Calculated properties

Ru2Fe3V4 (space group P-3m1); DFT (r2SCAN); C11 331 GPa; C12 139 GPa; C13 129 GPa; C33 329 GPa; C44 79.6 GPa; C14 -9.2 GPa